First-principles data

With r2SCAN, we obtain for Th2SnN2S2 (R-3m) a heat of formation of -1.72 eV/atom. Calculations on perovskite CaMoO3 with r2SCAN yield a heat of formation of -2.61 eV/atom. In the lab, CaMoO3 (Pnma) shows a formation enthalpy of -296 kcal/mol (298 K). Calculations on YbNiPH (P4/nmm) with r2SCAN yield a heat of formation of -0.97 eV/atom. With r2SCAN, we obtain for NaAsS2 (P2_1/c) a heat of formation of -0.72 eV/atom. Calculations on RbFe(CN)3 (R3m) with r2SCAN yield a heat of formation of -0.18 eV/atom. Calculations on ordered Ta0.5Nb0.5C (P-6m2) with PBE (remark: doubtful: it includes the strain energy of another functional's geometry) yield a heat of formation of -0.48 eV/atom. Calculations on K2TlLu3O6 (C2/m) with HSE06 yield a heat of formation of -2.66 eV/atom. With HSE06, we obtain for T′-La2PdO4 (I4/mmm) a heat of formation of -2.69 eV/atom. With r2SCAN, we obtain for Nd2Zn4Ga2As7 (P-3m1) a heat of formation of -0.69 eV/atom. Calculations on HfReTc (Imma) with r2SCAN yield a heat of formation of -0.38 eV/atom. With r2SCAN, we obtain for MoH (P63/mmc) a heat of formation of 0.01 eV/atom. With r2SCAN, we obtain for ordered GeI0.5Cl1.5 (Cm) a heat of formation of -0.74 eV/atom. Calculations on Cs2PoSeS (Cc) with r2SCAN yield a heat of formation of -0.99 eV/atom. Calculations on Tl2CN2 (P-3m1) with r2SCAN+rVV10 yield a heat of formation of 0.09 eV/atom. With r2SCAN, we obtain for MnTi3N4 (Pm-3m) a heat of formation of -1.61 eV/atom. With r2SCAN+U, we obtain for Li2ZnMnF6 (R-3) a heat of formation of -2.92 eV/atom. With r2SCAN, we obtain for IrCu (P-6m2) a heat of formation of 0.13 eV/atom. Calculations on PdCoOSe (R3m) with LDA (remark: doubtful: it includes the strain energy of another functional's geometry) yield a heat of formation of -0.40 eV/atom. Calculations on GaSn3F9 (R-3) with r2SCAN+rVV10 yield a heat of formation of -2.58 eV/atom. Calculations on NiAs-type PtBi with r2SCAN+rVV10 yield a heat of formation of -0.27 eV/atom. With vdW-DF-cx, we obtain for BaPb2Cl6 (P-62m) a heat of formation of -1.77 eV/atom. Calculations on ordered Hf0.5Zr0.5Cl (R3m) with r2SCAN+rVV10 yield a heat of formation of -1.56 eV/atom. Calculations on Cs2CuF6 (I4/mmm) with r2SCAN+rVV10 yield a heat of formation of -2.26 eV/atom. Calculations on BeHfSi (P6_3/mmc) with PBEsol yield a heat of formation of -0.70 eV/atom.